[DFT (r2SCAN)] Y-Sc-Cu compound Y₃Sc₂Cu₃ [Immm]: superconducting pairing gap = 0.17 meV, spread in the pairing gap Δ = 56 %, London penetration depth λ_L = 71 nm, coherence length = 270 nm, electronic specific heat coefficient γ including electron-phonon enhancement = 24 mJ/(K² mol of formula units), spin-summed Fermi-level DOS = 0.85 per eV per atom
[DFT (r2SCAN)] La-Pd-In compound LaPd₄In₂ [I4/mmm]: superconducting pairing gap = 0.020 meV, London penetration depth λ_L = 44 nm, coherence length = 5200 nm, electronic specific heat coefficient γ including electron-phonon enhancement = 10 mJ/(K² mol of formula units), spin-summed Fermi-level DOS = 0.44 per eV per atom, plasma frequency = 5.2 eV
[PBEsol + spin-orbit coupling] Mg₄Ir₇As₆ (magnesium iridium arsenide) [Im3̄m]: superconducting pairing gap = 0.015 meV, London penetration depth λ_L = 100 nm, coherence length = 3600 nm, electronic specific heat coefficient γ including electron-phonon enhancement = 13 mJ/(K² mol of formula units), spin-summed Fermi-level DOS = 0.23 per eV per atom, plasma frequency = 2.2 eV
[DFT (r2SCAN)] LaAg2 [Imma]: superconducting pairing gap = 0.15 meV, spread in the pairing gap Δ = 38 %, London penetration depth λ_L = 63 nm, coherence length = 380 nm, electronic specific heat coefficient γ including electron-phonon enhancement = 9.0 mJ/(K² mol of formula units), spin-summed Fermi-level DOS = 0.81 per eV per atom
[DFT (r2SCAN)] thiospinel CuIr₂S₄ [Fd3̄m]: superconducting pairing gap = 0.35 meV, spread in the pairing gap Δ = 27 %, London penetration depth λ_L = 110 nm, coherence length = 97 nm, electronic specific heat coefficient γ including electron-phonon enhancement = 13 mJ/(K² mol of formula units), spin-summed Fermi-level DOS = 0.50 per eV per atom
[PBEsol + spin-orbit coupling] LaAuSb₂ (lanthanum gold antimonide) [P4/nmm]: superconducting pairing gap = 0.084 meV, London penetration depth λ_L = 60 nm, coherence length = 1000 nm, electronic specific heat coefficient γ including electron-phonon enhancement = 6.1 mJ/(K² mol of formula units), spin-summed Fermi-level DOS = 0.43 per eV per atom, plasma frequency = 4.0 eV
[PBEsol + spin-orbit coupling] HfTi₂N₃ (hafnium titanium nitride) [Immm]: superconducting pairing gap = 1.1 meV, spread in the pairing gap Δ = 44 %, London penetration depth λ_L = 36 nm, coherence length = 78 nm, electronic specific heat coefficient γ including electron-phonon enhancement = 9.0 mJ/(K² mol of formula units), spin-summed Fermi-level DOS = 0.38 per eV per atom
[DFT (r2SCAN)] Li-Ag-Pb compound Li₂AgPb [F4̄3m]: superconducting pairing gap = 0.061 meV, London penetration depth λ_L = 37 nm, coherence length = 2500 nm, electronic specific heat coefficient γ including electron-phonon enhancement = 3.6 mJ/(K² mol of formula units), spin-summed Fermi-level DOS = 0.26 per eV per atom, plasma frequency = 6.4 eV
[DFT (r2SCAN)] Hf₂NbC₃ (hafnium niobium carbide) [P3̄m1]: superconducting pairing gap = 0.47 meV, spread in the pairing gap Δ = 34 %, London penetration depth λ_L = 51 nm, coherence length = 190 nm, electronic specific heat coefficient γ including electron-phonon enhancement = 5.4 mJ/(K² mol of formula units), spin-summed Fermi-level DOS = 0.25 per eV per atom
[DFT (r2SCAN)] V₃CP [Cmcm]: superconducting pairing gap = 1.1 meV, spread in the pairing gap Δ = 59 %, London penetration depth λ_L = 69 nm, coherence length = 32 nm, electronic specific heat coefficient γ including electron-phonon enhancement = 15 mJ/(K² mol of formula units), spin-summed Fermi-level DOS = 0.77 per eV per atom
[DFT (r2SCAN)] SrPd2Ga5 [Immm]: superconducting pairing gap = 0.14 meV, London penetration depth λ_L = 47 nm, coherence length = 820 nm, electronic specific heat coefficient γ including electron-phonon enhancement = 7.4 mJ/(K² mol of formula units), spin-summed Fermi-level DOS = 0.26 per eV per atom, plasma frequency = 5.2 eV
[PBEsol + spin-orbit coupling] Y-V-Ir compound Y₂VIr₃ [R3̄m]: superconducting pairing gap = 0.018 meV, London penetration depth λ_L = 56 nm, coherence length = 3600 nm, electronic specific heat coefficient γ including electron-phonon enhancement = 13 mJ/(K² mol of formula units), spin-summed Fermi-level DOS = 0.66 per eV per atom, plasma frequency = 4.1 eV